Task: estimate the r2SCAN result for AmYbO4 [R-3m].
Answer: cell volume per atom 12.3 Å³/atom